SrCoNiAs2 in I-4m2; DFT-r2SCAN; magnetic moment per formula unit 1.77 μB
NbSbO5 in C2/m; DFT-HSE06; magnetic moment per formula unit 0.00 μB
BaNi5As3 in Cmcm; DFT-PBE; total spin moment 0.00 μB per formula unit
CoCu intermetallic in Cmmm; PW91 (remark: another spin order may be lower); total magnetic moment per formula unit 1.58 μ_B
NdRh3Sb2 (neodymium rhodium antimonide) in C2/m; DFT-r2SCAN (remark: 4f moments left out); total magnetic moment 0.00 μB/formula unit
Ag1 Ba1 Cu1 Si1 Te4 in P31; DFT-r2SCAN; total spin moment per formula unit 0.00 μB
ScNi3 in Cmcm; DFT-r2SCAN; total magnetic moment per formula unit 0.66 μ_B
TbMnO3 (terbium manganese oxide) in Pnma; r2SCAN+U (remark: 4f moments left out); net magnetic moment 4.0 μB/formula unit
HgCdBi2 intermetallic in P212121; DFT-r2SCAN; magnetic moment 0.00 μB/formula unit
Sr4Bi2O (strontium bismuth oxide) in I4/mmm; DFT-HSE06; total magnetic moment 0.00 μB/formula unit
Ta3Zn2N in P4132; DFT-r2SCAN; total spin moment 0.00 μB per formula unit
Ga4 O1 Se5 in P3m1; DFT-r2SCAN; total magnetic moment 0.00 μB/formula unit
PbHgF4 (lead mercury fluoride) in P4/mmm; DFT-r2SCAN; net moment per formula unit 0.00 μB
C4H11NBr2 in Pnma; r2SCAN+rVV10; total spin moment 0.00 μB per formula unit
Hf2NbAl intermetallic in Cmcm; DFT-r2SCAN; total spin moment per formula unit 0.00 μB
Cl1 Li1 O3 U1 in Imma; r2SCAN+D4; net moment per formula unit 0.00 μB
Ba1 K1 O6 Sc1 W1 in P4/nmm; DFT-r2SCAN; total spin moment 0.00 μB per formula unit
NbCr3C4 (niobium chromium carbide) in Pm-3m; DFT-r2SCAN (remark: another spin order may be lower); total magnetic moment 6.42 μB per formula unit
Ca3La2Sb3O14 in C2/m; DFT-r2SCAN (remark: the magnetic order is undecided); magnetic moment per formula unit 1.00 μB
Pd4Ga3Ge (palladium gallium germanide) in R3; revTPSS; total moment μ_tot 0.00 μB per formula unit
Ni2InSb3 (nickel indium antimonide) in Imm2; r2SCAN+rVV10; magnetic moment 0.00 μB per formula unit
NiB (nickel boride) in P213; DFT-PBE; net magnetic moment 0.00 μB per formula unit
Mg2ZnNi3O6 (magnesium zinc nickel oxide) in Pmmm; DFT-r2SCAN; total moment μ_tot 0.00 μB per formula unit
Sb1 Si2 Y5 in I4/mcm; DFT-r2SCAN; magnetic moment per formula unit 1.90 μB
Mo4CdB4 (molybdenum cadmium boride) in P-4m2; r2SCAN+rVV10; magnetic moment per formula unit 0.00 μB
BaPdTl3 intermetallic in I4mm; DFT-r2SCAN; magnetic moment 0.00 μB/formula unit
BiSn5Se6 (bismuth tin selenide) in P-1; rev-vdW-DF2; total magnetic moment 0.00 μB/formula unit
W5O14 (tungsten oxide) in Cmmm; DFT-r2SCAN; total magnetic moment per formula unit 0.00 μB
CaCrO4 in I41/a; DFT-r2SCAN; net magnetic moment 0.00 μB per formula unit
As1 Cr2 P1 in Pmmn; DFT-r2SCAN; magnetic moment 0.00 μB per formula unit
La1 O2 Sm1 Te1 in I4mm; DFT-HSE06 (remark: 4f moments left out); net magnetic moment 0.00 μB per formula unit
MgAgSb in F-43m; r2SCANh; magnetic moment 0.00 μB/formula unit